Simulation summary

At the DFT-HSE06 level, Sr<sub>2</sub>Cu<sub>2</sub>ZnO<sub>2</sub>S<sub>2</sub>(103) surface [I4/mmm] (outermost layer a half layer of ZnO, subsurface Sr, from the bulk band edges) shows a surface ionization energy of 3.97 eV.
According to r²SCAN+U, AgFe<sub>2</sub>Mo<sub>3</sub>O<sub>12</sub>(100) surface [P-1] (outermost layer O, subsurface O and Ag, from the bulk band edges) has a surface ionization energy of 6.17 eV.
At the r²SCAN+rVV10 level, SbN<sub>2</sub>F<sub>5</sub>(011) surface [Immm] (outermost layer F, subsurface F and SbF, from the bulk band edges) shows a surface ionization energy of 10.91 eV.
According to DFT-HSE06, K<sub>4</sub>Ru(NO<sub>2</sub>)<sub>6</sub>(10-14) surface [R-3] (outermost layer O, subsurface O, K (out of KN), N (out of KN), O and K, from the bulk band edges) has a surface ionization energy of 6.65 eV.
According to r²SCAN+U, a (110)-oriented AlCrSbO6 surface [No. 102] (terminated by 3 O, with Al2Cr2Sb2O6 beneath, from the bulk band edges) has a surface ionization energy of 7.24 eV.
At the DFT-PBEsol level, a 2D form of HfSSe (2L, θ = 180°, Se atop S) shows an ionization potential of 5.92 eV.
According to TASK, BaCrO<sub>4</sub>(001) surface [Cmcm] (d<sub>slab</sub> = 7.9 Å) has a surface ionization energy of 7.18 eV.
At the DFT-r2SCAN level, Na<sub>2</sub>AgAs(100) surface [Cmcm] (outermost layer Na, subsurface AgAs, from the bulk band edges) shows a surface ionization energy of 2.80 eV.
According to DFT-r2SCAN, the (110) surface of SnGeO4 [Cmmm] (ending in O over Sn, from the bulk band edges) has a surface ionization energy of 8.49 eV.
At the DFT-r2SCAN level, perovskite InCrO<sub>3</sub>(121) surface shows a surface ionization energy of 5.23 eV.
According to DFT-PBEsol, LaV<sub>3</sub>O<sub>9</sub>(010) surface [Pna2<sub>1</sub>] has a surface ionization energy of 8.55 eV.
At the HISS level, a neutral sulfur vacancy (VS) (next to 3 Mn) in a sheet of TiMn<sub>2</sub>S<sub>6</sub> (27-atom host supercell) (remark: doubtful) shows an ionization potential of 6.31 eV.